Simulation summary

GaBr2F [Pnna] was studied in r2SCAN+rVV10, where its effective mass of holes in the a direction equals 1.7 m₀, its b-axis hole effective mass equals 2.6 m₀ and its hole effective mass along the c axis equals 6.3 m₀.

CsLiPuS₃ (cesium lithium plutonium sulfide) [P2₁/m] was studied in r2SCAN+rVV10, where its Js equals 0.28 T.

Within AK13, ordered KRbS₀.₅Se₀.₅ [P4mm] is found to have an effective mass of electrons of 0.71 m₀.

FeIr [Pnma] was studied in r2SCAN, where its nearest-neighbour Fe–Ir distance equals 2.61 angstrom.

Lu₃Si₇ (lutetium silicide) [Cmmm] was studied in MACE-MPA-0 (machine-learned potential), where its lowest zone-center optical phonon frequency (negative if imaginary) equals -99.21 cm^-1.

Within r2SCAN, L12 CrPd₃ is found to have a G-modulus of 57.2 GPa, an E of 154 GPa, a Poisson ratio (ν) of 0.35, a density of 10.5 g/cm3, a bulk modulus of 169 GPa and a universal anisotropic index of 1.3.

Br7 P1 (011) [Pnma] (terminated by a half layer of Br, with Br, Br, 2 Br and Br beneath and, on the other side, terminated by a half layer of Br, with Br, Br, PBr, Br, Br, PBr, Br, Br, 2 Br and Br beneath) was studied in r2SCAN+rVV10, where its mean surface energy γ equals 0.17 J m-2 and its average tensile surface stress (τ11 + τ22)/2 equals 0.0 N/m.

C substituting for O in pyrite-type SnO₂ [Pa-3] was studied in HSE06 (remark: further charges may be stable), where its (+/0) thermodynamic transition level above the valence band edge equals 2.57 eV and its (+/0) thermodynamic transition level below the conduction band edge equals 0.00 eV.

Within r2SCAN, Ti8ZnBi2 [C2/m] is found to have a logarithmic derivative of the magnetic moment with respect to volume of 2.24 and a bulk modulus of 97.1 GPa.

Within r2SCAN + SOC, the Ti-Ni-Ga compound TiNi₉Ga₂ [P4/mmm] is found to have a net spin magnetization of 0.14 T.

Within PET-OMAD-S (machine-learned potential), the La-Zn-Ga compound LaZnGa [P4/nmm] is found to have a lowest zone-center optical phonon frequency (negative if imaginary) of 66.81 cm^-1.

Within r2SCAN, the Ba-Mg-Ag-Sn compound BaMg₂Ag₂Sn₂ [R-3m] is found to have a Mg NQCC (absolute value) of 1.72 MHz, a highest zero-field quadrupole resonance frequency of the Mg nuclei of 0.515 MHz, a silver electric field gradient (Vzz) of 7.84 ×10²¹ V/m², a ηQ(Ag) of 0.00, a tin electric field gradient (Vzz) of -2.32 ×10²¹ V/m² and a ηQ(Sn) of 0.00.

Within r2SCAN, the Ni-Rh-Ir compound Ni₂RhIr₃ [C2/c] is found to have a nickel electric field gradient (Vzz) of 1.28 ×10²¹ V/m², a ηQ(Ni) of 0.61, a Ni NQCC (absolute value) of 5.01 MHz, a highest zero-field quadrupole resonance frequency of the Ni nuclei of 2.65 MHz, a rhodium electric field gradient (Vzz) of -2.32 ×10²¹ V/m² and a ηQ(Rh) of 0.47.

Within HSE06, Mo₂PtB₂ (molybdenum platinum boride) [Immm] is found to have a calculated band-gap energy of 0.00 eV.

Within r2SCAN, Rb3U2PuO9 [P-3m1] is found to have a calculated band-gap energy of 0.00 eV.

N substituting for S in Ag3 As1 S4 [Pmn2₁] (2a site (0, 0.1, 0.61), most favorable growth conditions for the defect) was studied in r2SCAN with HSE06 band edges, where its formation energy ΔEf with the Fermi level at the center of the bandgap equals 3.45 eV.